compound & symmetry & method & result \\
\hline
cubic Ga7 Zn1 & Fm-3m, #225 & r2SCAN & cell volume 555.8 Å³; number of atoms in the cell 32 \\
BiSeCl & P63mc & r2SCAN+D3(BJ)-ATM & cell volume (Z = 2) 180.1 Å³ \\
cubic O1 Sc3 Si1 & Pm-3m, #221 & r2SCAN & unit cell volume (5 atoms) 79.62 Å³ \\
trigonal ordered HfS₀.₆Se₁.₄ & P3m1, #156 & r2SCAN+rVV10 & unit cell volume (15 atoms) 364.4 Å³; volume per atom 24.29 Å³ \\
monoclinic Ag1 Au5 Mn2 Pd3 & Cm, #8 & PET-OMat-S (machine-learned potential) & cell volume V (Z = 2) 364.2 Å³; volume per atom 16.56 Å³ \\
Sr4O3F2 & C2/m & SevenNet-l3i5+D3(BJ) (machine-learned potential) & unit cell volume 342.0 Å³; number of formula units Z 2; volume per atom 19.00 Å³ \\
tetragonal Mo2 N1 Sc1 & P4/nmm, #129 & r2SCAN & unit cell volume 110.3 Å³; number of formula units Z 2 \\
tetragonal Ba1 Ge1 Y1 & P4/nmm, #129 & r2SCAN & cell volume V (6 atoms) 199.0 Å³ \\
Sc2NiGa3 & P3m1 & MACE-MPA-0 (machine-learned potential) & unit cell volume 102.5 Å³; number of formula units Z 1 \\
monoclinic Bi1 Ga1 S3 & P2₁/m, #11 & PET-OMat-S (machine-learned potential) & unit cell volume 274.4 Å³; number of atoms in the cell 10 \\
tetragonal Co3 V2 & I4/mmm, #139 & LDA & unit cell volume (10 atoms) 107.4 Å³ \\
Sm2Mn5Si8 & P-3m1 & PBE & volume of the conventional unit cell (15 atoms) 226.8 Å³ \\
rhombohedral Cu2 Ge1 Se3 & R3, #146 & r2SCAN & cell volume V (hexagonal axes) 785.2 Å³; number of formula units Z 6 \\
wurtzite CdO & P63mc & MACE-MPA-0+D3(BJ) (machine-learned potential) & conventional cell volume 66.55 Å³; number of atoms in the cell 4 \\
monoclinic Ag2 Pd3 Sn1 & P2/m, #10 & PBEsol & unit-cell volume (12 atoms) 192.8 Å³ \\
tetragonal Ge1 S2 & I-42d, #122 & HSE06 & cell volume (12 atoms) 296.1 Å³ \\